## NaSmS2 (R-3m, rhombohedral)
r²SCAN results
volume: 24 A^3/atom

## As2SSe2 (R-3m, rhombohedral), at p = 8 GPa
r²SCAN+D3(BJ) results
volume: 19 A^3/atom

## SrPd5Ga2 (Immm, orthorhombic), biaxial ε∥ = +2.4%, (100) plane
r²SCAN results
volume: 18 A^3/atom

## B3As2Sb (P3m1, trigonal)
PBEsol results
volume: 15 A^3/atom